Calculated properties

- Cd5Se4S [P3m1]: HSE06 with spin-orbit coupling where it matters, at 300 K m*<sub>DOS</sub>,h (HSE06) 0.63 m₀
- rhombohedral SiC (silicon carbide) [R-3m]: HSE06 with spin-orbit coupling where it matters, at 300 K m*<sub>DOS</sub>,h (HSE06) 1.45 m₀
- tetragonal Sr<sub>8</sub>As<sub>5</sub>Br [I-4]: HSE06 with spin-orbit coupling where it matters, at 300 K m*<sub>DOS</sub>,h (HSE06) 0.65 m₀, n-type DOS effective mass m<sub>d</sub>* at the HSE06 level 0.23 m₀